{"formula": "monoclinic H6 Li1 Ta2", "sg": "C2/m", "xc": "DFT-r2SCAN", "5d-projected electron count per Ta site in the occupied bands": 4.2, "tantalum 5d band centre (filled states only, Fermi level at zero) [eV]": -3.60, "1s-projected electron count per H site in the occupied bands": 1.2, "hydrogen 1s band centre (filled states only, Fermi level at zero) [eV]": -6.16}
{"formula": "monoclinic Pt1 Rh2 W2", "sg": "C2/c", "xc": "DFT-r2SCAN", "5d-projected electron count per W site in the occupied bands": 4.9, "tungsten 5d band centre (filled states only, Fermi level at zero) [eV]": -3.08, "4d-projected electron count per Rh site in the occupied bands": 8.2, "rhodium 4d band centre (filled states only, Fermi level at zero) [eV]": -3.28, "5d-projected electron count per Pt site in the occupied bands": 8.8, "platinum 5d band centre (filled states only, Fermi level at zero) [eV]": -4.38}
{"formula": "Y3MgIn2", "sg": "P4/mmm", "xc": "DFT-r2SCAN", "4d-projected electron count per Y site in the occupied bands": 2.2, "yttrium 4d band centre (filled states only, Fermi level at zero) [eV]": -1.56, "5s-projected electron count per In site in the occupied bands": 1.2, "indium 5s band centre (filled states only, Fermi level at zero) [eV]": -5.82, "5p-projected electron count per In site in the occupied bands": 2.4, "indium 5p band centre (filled states only, Fermi level at zero) [eV]": -2.02}
{"formula": "rhombohedral N1 S1 Ta1", "sg": "R-3m", "xc": "r²SCAN+rVV10", "5d-projected electron count per Ta site in the occupied bands": 2.7, "tantalum 5d band centre (filled states only, valence band top at zero) [eV]": -4.22, "2p-projected electron count per N site in the occupied bands": 4.1, "nitrogen 2p band centre (filled states only, valence band top at zero) [eV]": -4.42, "3p-projected electron count per S site in the occupied bands": 4.5, "sulfur 3p band centre (filled states only, valence band top at zero) [eV]": -2.37}
{"formula": "orthorhombic La2 Ni1 Si1", "sg": "Amm2", "xc": "DFT-r2SCAN", "3p-projected electron count per Si site in the occupied bands": 3.0, "silicon 3p band centre (filled states only, Fermi level at zero) [eV]": -2.31}
{"formula": "rhombohedral As1 Ba2 Pd6 Sn1", "sg": "R-3m", "xc": "DFT-r2SCAN", "5p-projected electron count per Sn site in the occupied bands": 3.0, "tin 5p band centre (filled states only, Fermi level at zero) [eV]": -3.05, "4s-projected electron count per As site in the occupied bands": 1.5, "arsenic 4s band centre (filled states only, Fermi level at zero) [eV]": -12.24, "4p-projected electron count per As site in the occupied bands": 3.8, "arsenic 4p band centre (filled states only, Fermi level at zero) [eV]": -4.06}
{"formula": "Sc4Pt2ZnGa", "sg": "R-3m", "xc": "DFT-r2SCAN", "3d-projected electron count per Sc site in the occupied bands": 1.9, "scandium 3d band centre (filled states only, Fermi level at zero) [eV]": -2.43, "5d-projected electron count per Pt site in the occupied bands": 9.0, "platinum 5d band centre (filled states only, Fermi level at zero) [eV]": -3.84, "3d-projected electron count per Zn site in the occupied bands": 9.9, "zinc 3d band centre (filled states only, Fermi level at zero) [eV]": -7.57}
{"formula": "TmFe2O4", "sg": "C2/m", "xc": "r²SCAN+U", "5d-projected electron count per Tm site in the occupied bands": 1.2, "thulium 5d band centre (filled states only, Fermi level at zero) [eV]": -5.21, "3d-projected electron count per Fe site in the occupied bands": 5.9, "iron 3d band centre (filled states only, Fermi level at zero) [eV]": -6.03, "2p-projected electron count per O site in the occupied bands": 5.1, "oxygen 2p band centre (filled states only, Fermi level at zero) [eV]": -4.82}
{"formula": "PtSiS", "sg": "Pbca", "xc": "DFT-r2SCAN", "5d-projected electron count per Pt site in the occupied bands": 8.8, "platinum 5d band centre (filled states only, valence band top at zero) [eV]": -3.72, "3p-projected electron count per Si site in the occupied bands": 2.5, "silicon 3p band centre (filled states only, valence band top at zero) [eV]": -4.03, "3p-projected electron count per S site in the occupied bands": 4.6, "sulfur 3p band centre (filled states only, valence band top at zero) [eV]": -3.79}
{"formula": "monoclinic Ga3 Ru1 Y3", "sg": "C2/m", "xc": "DFT-r2SCAN", "4p-projected electron count per Ga site in the occupied bands": 2.4, "gallium 4p band centre (filled states only, Fermi level at zero) [eV]": -2.01}
{"formula": "Fe4Pd7Pt", "sg": "P-1", "xc": "DFT-r2SCAN", "3d-projected electron count per Fe site in the occupied bands": 6.4, "iron 3d band centre (filled states only, Fermi level at zero) [eV]": -3.59, "4d-projected electron count per Pd site in the occupied bands": 9.3, "palladium 4d band centre (filled states only, Fermi level at zero) [eV]": -3.23, "5d-projected electron count per Pt site in the occupied bands": 9.1, "platinum 5d band centre (filled states only, Fermi level at zero) [eV]": -3.25}
{"formula": "La4Mg3Rh2", "sg": "P2/m", "xc": "DFT-r2SCAN", "5d-projected electron count per La site in the occupied bands": 2.5, "lanthanum 5d band centre (filled states only, Fermi level at zero) [eV]": -1.70, "4f-projected electron count per La site in the occupied bands": 0.2, "lanthanum 4f band centre (filled states only, Fermi level at zero) [eV]": -1.64, "4d-projected electron count per Rh site in the occupied bands": 8.4, "rhodium 4d band centre (filled states only, Fermi level at zero) [eV]": -2.49}